Calculations on TbYV2O8 in I-4m2 with r²SCAN yield a conventional cell volume of 320.9 Å³ and a number of formula units Z of 2.

Calculations on Na2LiP in P63/mmc with PET-MAD-S 1.6+D3(BJ) (machine-learned potential) yield a conventional cell volume of 154.5 Å³ and a number of atoms in the cell of 8.